orthorhombic cobalt gallium germanide (CoGaGe2) (#63) by r2SCAN => unit cell volume (Z = 4) 237.9 Å³
rhombohedral scandium bismuth aluminum oxide (ScBiAl2O6) (#146) by PET-MAD-S 1.6+D3(BJ) (machine-learned potential) => unit-cell volume (hexagonal axes, Z = 3) 307.4 Å³, volume per atom 10.25 Å³
CrB-type HfAl by r2SCAN => volume of the unit cell (8 atoms) 150.2 Å³, volume per atom 18.77 Å³
cubic YPt2In intermetallic (#225) by PBEsol => volume of the conventional unit cell (Z = 4) 301.8 Å³
trigonal cesium hafnium fluoride (Cs2HfF6) (#164) by AM05 => unit cell volume (Z = 1) 185.3 Å³, volume per atom 20.59 Å³
Sr2SnSeS3 (Ama2) by r2SCAN+rVV10 => cell volume (Z = 4) 780.1 Å³
orthorhombic MnCo3 intermetallic (#59) by r2SCAN => unit cell volume (8 atoms) 93.12 Å³
monoclinic C4BiSbO6 (#8) by r2SCAN+D3(BJ) => unit cell volume (Z = 2) 321.0 Å³
triclinic SrCaPd2CuGe3 (#1) by MACE-MPA-0 (machine-learned potential) => volume of the unit cell (16 atoms) 331.5 Å³
Ag2CdSnS3Se (Cm) by PET-MAD-S 1.6 (machine-learned potential) => unit cell volume 405.5 Å³, number of atoms in the cell 16, volume per atom 25.34 Å³
orthorhombic yttrium scandium gallium nitride (Y2ScGaN4) (#25) by HSE06 => unit cell volume 100.2 Å³, number of atoms in the cell 8
monoclinic zirconium molybdenum carbide (Zr3Mo3C4) (#5) by PET-OMAD-S (machine-learned potential) => unit cell volume 261.1 Å³, number of atoms in the cell 20
rock-salt CaSe (#225) by PBEsol => volume of the conventional unit cell 202.0 Å³, number of formula units Z 4, volume per atom 25.25 Å³
rhombohedral indium aluminum antimonide (In3Al2Sb5) (#160) by PET-OMat-S (machine-learned potential) => volume of the conventional unit cell (hexagonal axes) 1017 Å³, number of formula units Z 3
rhombohedral CoAgCu5 intermetallic (#160) by EAM (force field) => cell volume (hexagonal axes, Z = 3) 267.4 Å³
cubic titanium hydride (TiH) (#225) by PBE => cell volume 643.2 Å³, number of formula units Z 32
hexagonal strontium oxide (SrO) (#194) by r2SCAN => conventional cell volume (Z = 2) 81.24 Å³
monoclinic Nb3O7F (#8) by HSE06 => unit cell volume (22 atoms) 317.7 Å³
orthorhombic CsCuClBr (#63) by BEEF-vdW => volume of the conventional unit cell (Z = 4) 527.1 Å³
orthorhombic NbW intermetallic (#65) by r2SCAN => unit cell volume (Z = 6) 202.0 Å³
hexagonal lithium silver germanide (LiAgGe) (#194) by MACE-MPA-0 (machine-learned potential) => volume of the unit cell 103.1 Å³, number of formula units Z 2
cubic rhodium bismuth sulfide (RhBiS) (#198) by PBEsol => unit cell volume 229.0 Å³, number of atoms in the cell 12
tetragonal InAg6Al intermetallic (#123) by PBEsol => unit-cell volume 135.9 Å³, number of formula units Z 1
orthorhombic SrSeO3 (#62) by r2SCAN => unit cell volume 306.2 Å³, number of atoms in the cell 20, volume per atom 15.31 Å³